## K2CdPb (Cmcm), (001) surface, ending in half a plane of Cd over K2Pb, from the bulk band edges
HSE06 results
VBM depth below vacuum: 3.0 eV

## FrAuSe (Cmcm), (100) surface, 3.6 Å film
r2SCAN results
VBM depth below vacuum: 3.9 eV

## BaY2S4 (100) (Pnma, No. 62), Ba-terminated, with S beneath, from the bulk band edges
r²SCAN+rVV10 results
VBM depth below vacuum: 4.5 eV

## ordered Mg0.2Cd0.2Zn0.6Te, (010) film, about 9 Å thick (on the ordered crystal's own axes), with Se for the outermost Te
PBEsol results
VBM depth below vacuum: 5.5 eV